Computed values

formula; space group; method; result
Y4NiPd3; Pmm2; DFT (r2SCAN); "convex hull distance ΔE_hull 11 meV per atom; cohesive energy 4.95 eV per atom; electronic density of states at the Fermi level N(E_F) 0.65 per eV per atom; γ_band 12.32 mJ/(mol K²); theoretical density 6.99 g/cm³"
CoIrZnGe; F-43m; DFT (r2SCAN); "convex hull distance ΔE_hull 96 meV per atom; cohesive energy 4.44 eV per atom; electronic density of states at the Fermi level N(E_F) 0.28 per eV per atom; γ_band 2.68 mJ/(mol K²); theoretical density 12.46 g/cm³; formation energy with SOC -0.132 eV per atom"
ZrIrCuAl; F-43m; DFT (r2SCAN); "convex hull distance ΔE_hull 74 meV per atom; cohesive energy 5.77 eV per atom; electronic density of states at the Fermi level N(E_F) 0.67 per eV per atom; γ_band 6.32 mJ/(mol K²); theoretical density 9.99 g/cm³; formation energy with SOC -0.688 eV per atom"
NiAu2; I4/mmm; DFT (r2SCAN); "convex hull distance ΔE_hull 77 meV per atom; cohesive energy 3.76 eV per atom; electronic density of states at the Fermi level N(E_F) 0.51 per eV per atom; γ_band 3.63 mJ/(mol K²); theoretical density 16.35 g/cm³; formation energy with SOC 0.064 eV per atom"